First-principles data

According to r2SCAN+rVV10 shifted to the HSE06 gap, In3 La1 Se6 (space group P21/m) has a calculated absorption onset relative to the band gap of 0.27 eV, a direct optical absorption onset E_onset at 10 μm⁻¹ of 2.23 eV, an α at 589 nm (direct transitions only) of 7.5 per μm and a theoretical maximum power conversion efficiency of a 0.5 μm thick solar cell from direct absorption of 24.7 %. According to HSE06+BSE, Br3 Y1 (space group Pmmn) has an exciton binding energy (lowest direct state) of 1.328 eV, a lowest bright exciton energy of 3.148 eV and an index of refraction at 589 nm (excitons included) of 2.009.